crystal	space group	functional	result
Zn₆Mg₂S₅Se₃	P3m1	PET-OMat-S (machine-learned potential)	volume of the conventional unit cell 355.2 Å³; number of formula units Z 1
Sr₂AsNbO₆	P4/mmm	DFT-PBE	unit cell volume 136.1 Å³; number of atoms in the cell 10; volume per atom 13.61 Å³
CoGaF₆	R3̄	CHGNet 0.3.0 (machine-learned potential)	cell volume (hexagonal axes, 24 atoms) 298.6 Å³
ZnNa₂H₂Te	Cmc2₁	r2SCAN+rVV10	unit cell volume (Z = 4) 420.2 Å³
AuRbAs₂	Cmce	r2SCAN+rVV10	cell volume 881.6 Å³; number of formula units Z 8
Al₅P₂AsSb₂	Cc	hybrid DFT (HSE06)	unit cell volume 965.2 Å³; number of formula units Z 4
GaCo₆Fe₅	Immm	MACE-MPA-0 (machine-learned potential)	volume of the conventional unit cell (Z = 2) 281.6 Å³
Nd2O3	P-3m1	DFT-PBEsol	unit-cell volume 72.43 Å³; number of atoms in the cell 5
CoNi2Al	R3m	PET-OMat-S (machine-learned potential)	volume of the conventional unit cell (hexagonal axes) 138.4 Å³; number of atoms in the cell 12; volume per atom 11.54 Å³
NbTa₈	I4/mmm	DFT (r2SCAN)	conventional cell volume 324.5 Å³; number of formula units Z 2
Ta2CrCo3	R-3m	vdW-DF2	unit cell volume (hexagonal axes, Z = 3) 245.8 Å³
TaSc₃C₃O	R3m	DFT (r2SCAN)	cell volume V (hexagonal axes) 284.4 Å³; number of formula units Z 3; volume per atom 11.85 Å³
AlGa₂SbN₂As₂	P3m1	MACE-MPA-0 (machine-learned potential)	unit-cell volume 142.6 Å³; number of atoms in the cell 8
ZnNiSrGe₂	F222	DFT (r2SCAN)	cell volume 370.9 Å³; number of formula units Z 4
Ge2InSbTe5	P-3m1	rev-vdW-DF2	unit cell volume (18 atoms) 537.1 Å³
double perovskite MoZnBa₂O₆	-	DFT (r2SCAN)	volume of the conventional unit cell (Z = 4) 533.6 Å³; volume per atom 13.34 Å³